Simulation summary

At the PBE level, orthorhombic SnZr<sub>2</sub>N<sub>4</sub> (Imma) shows a unit cell volume (28 atoms) of 385.7 Å³ and a volume per atom of 13.78 Å³.

At the HSE06 level, cubic NiO shows a unit cell volume (Z = 4) of 72.80 Å³ and a volume per atom of 9.100 Å³.